formula	symmetry	theory	result
Sc3HfN3	Pm-3m	r²SCAN	volume of the conventional unit cell 91.49 Å³; number of atoms in the cell 7; volume per atom 13.07 Å³
AlGaIn6N6Sb2	Cm	r²SCAN	cell volume V (32 atoms) 573.5 Å³
Na2AgIn3S6	C2/m	PET-OMAD-S+D3(BJ) (machine-learned potential)	unit cell volume (Z = 2) 462.6 Å³
Ba3Nb9O14Br	P4mm	r²SCAN	unit cell volume 391.8 Å³; number of atoms in the cell 27
SiWO5	I4mm	SevenNet-l3i5 (machine-learned potential)	cell volume 215.6 Å³; number of formula units Z 2
Sc3Te2S2	C2/m	r²SCAN	volume of the unit cell 334.6 Å³; number of atoms in the cell 14
Sc5InN6	P4/mmm	r²SCAN	cell volume V 140.2 Å³; number of formula units Z 1
Na2Ag2Cl3Br	P4/mmm	vdW-DF-cx	unit cell volume 176.5 Å³; number of formula units Z 1; volume per atom 22.07 Å³